crystal; space group; functional; result
NbP; P6̄m2, hexagonal; DFT (r2SCAN); cell volume V (2 atoms) 32.04 Å³
B5P2AsSb2; C2; DFT (PBEsol); "unit cell volume (Z = 2) 283.4 Å³; volume per atom 14.17 Å³"
Mg₄Rh₈Al₃Si; Pm3̄m, cubic; hybrid DFT (HSE06); "cell volume (16 atoms) 215.9 Å³; volume per atom 13.49 Å³"
cubic Laves phase ScAl₂; -; DFT (LDA); "volume of the unit cell 414.4 Å³; number of atoms in the cell 24"
Zr2Be2Zn; Cmmm; DFT (r2SCAN); "volume of the unit cell 154.8 Å³; number of atoms in the cell 10"
AgSn2Se2I; R3m; r²SCANh; "unit cell volume (hexagonal axes) 559.3 Å³; number of formula units Z 3"
BaSrZr₂O₆; P4/mmm, tetragonal; SevenNet-l3i5 (machine-learned potential); "unit cell volume 150.9 Å³; number of formula units Z 1"
Mg4AgAu5InHg; P2/m; DFT (r2SCAN); volume of the unit cell (Z = 1) 219.3 Å³
PdB₃; P6̄m2, hexagonal; r²SCAN+SOC; "unit-cell volume 34.69 Å³; number of atoms in the cell 4; volume per atom 8.672 Å³"
SrZn₂P₂; P3̄m1, trigonal; DFT (PBE); "conventional cell volume 104.1 Å³; number of atoms in the cell 5; volume per atom 20.83 Å³"
MgMoAu₂; P4/mmm, tetragonal; DFT (PBEsol); unit cell volume (Z = 1) 65.27 Å³
HfSnSSe3; P3m1; PBE+D3(BJ); "conventional cell volume (Z = 1) 144.8 Å³; volume per atom 24.14 Å³"
Cs₂CdTe₂; Ibam, orthorhombic; DFT (PBEsol); cell volume V (Z = 4) 882.1 Å³
Pd6Ag5S; Immm; DFT (r2SCAN); "cell volume V 380.6 Å³; number of atoms in the cell 24"
AlB4Sb3As2; R3m; SCAN; "volume of the conventional unit cell (hexagonal axes) 543.3 Å³; number of formula units Z 3; volume per atom 18.11 Å³"
MgNbCo2; P4/mmm; DFT (PBEsol); cell volume V (4 atoms) 55.66 Å³
LaAgSeTe; P2₁/c, monoclinic; PBEsol+D3(BJ); unit cell volume (16 atoms) 396.8 Å³
SrCaPt₂Ga₂; P3̄m1, trigonal; MACE-MPA-0 (machine-learned potential); "unit-cell volume (6 atoms) 138.1 Å³; volume per atom 23.01 Å³"
NaBaB₁₁C; Imm2, orthorhombic; r²SCAN+rVV10; unit cell volume (Z = 2) 289.5 Å³
Ta7CrAu4; I4mm; HISS; "volume of the conventional unit cell 409.9 Å³; number of formula units Z 2"
NbTc₂As; Fm3̄m, cubic; DFT (r2SCAN); unit-cell volume (16 atoms) 237.9 Å³
SrMg₂PtGa; I4mm, tetragonal; DFT (r2SCAN); "volume of the unit cell (Z = 2) 229.6 Å³; volume per atom 22.96 Å³"
TiIr₂Cu; P4/mmm, tetragonal; DFT (PBEsol); "unit cell volume (4 atoms) 54.02 Å³; volume per atom 13.50 Å³"
Sr₃Ca₃Sn₁₀; C2, monoclinic; DFT (r2SCAN); "cell volume 966.4 Å³; number of atoms in the cell 32; volume per atom 30.20 Å³"
Y6PdBi2; P-62m; PET-MAD-S 1.6 (machine-learned potential); "cell volume (9 atoms) 255.2 Å³; volume per atom 28.35 Å³"
La₈O₈STe₃; P4/mmm, tetragonal; DFT (PBEsol); "unit cell volume 419.4 Å³; number of formula units Z 1; volume per atom 20.97 Å³"
LiSr2AgO4; P4/mmm; r²SCAN+rVV10; "volume of the conventional unit cell (Z = 1) 109.3 Å³; volume per atom 13.66 Å³"
NaCaIn₂Se₄; I4̄m2, tetragonal; r²SCAN+rVV10; cell volume V (16 atoms) 386.9 Å³
Sr₂Rh₂Zn; P3̄m1, trigonal; r²SCAN+rVV10; "volume of the unit cell 146.8 Å³; number of atoms in the cell 5"
hexagonal La₂O₃; P3̄m1, trigonal; DFT (LDA); "unit-cell volume 77.76 Å³; number of atoms in the cell 5"
GdRu₂; P6₃/mmc, hexagonal; hybrid DFT (HSE06); cell volume V (12 atoms) 214.2 Å³
IrSCl; P3m1, trigonal; MACE-MPA-0+D3(BJ) (machine-learned potential); "cell volume V 63.53 Å³; number of formula units Z 1"